| Crystal | Symmetry | Method | Result |
|---|---|---|---|
| CsHg₂AlSe₄ | I222 | r2SCAN+rVV10 | main component V_zz of the EFG tensor at Cs 5.20 ×10²¹ V/m²; EFG asymmetry parameter η at the Cs site 0.07; abs(C_Q) for Cs 0.431 MHz; highest zero-field quadrupole resonance frequency of the Cs nuclei 0.092 MHz; main component V_zz of the EFG tensor at Al 0.24 ×10²¹ V/m²; EFG asymmetry parameter η at the Al site 0.78 |
| Fe₃V₂P₆O₂₄Te | P1 | r2SCAN+U | main component V_zz of the EFG tensor at Te -9.61 ×10²¹ V/m²; EFG asymmetry parameter η at the Te site 0.11 |
| Sc₂PdIn | P4/mmm | r²SCAN | main component V_zz of the EFG tensor at Sc 0.92 ×10²¹ V/m²; EFG asymmetry parameter η at the Sc site 0.90; abs(C_Q) for Sc 4.88 MHz; highest zero-field quadrupole resonance frequency of the Sc nuclei 0.954 MHz; main component V_zz of the EFG tensor at Pd 2.92 ×10²¹ V/m²; EFG asymmetry parameter η at the Pd site 0.00 |
| Ni₂Pt₈Cu | C2/m | r²SCAN | main component V_zz of the EFG tensor at Ni 4.49 ×10²¹ V/m²; EFG asymmetry parameter η at the Ni site 0.47; abs(C_Q) for Ni 17.6 MHz; highest zero-field quadrupole resonance frequency of the Ni nuclei 9.10 MHz; main component V_zz of the EFG tensor at Cu -0.31 ×10²¹ V/m²; EFG asymmetry parameter η at the Cu site 0.62 |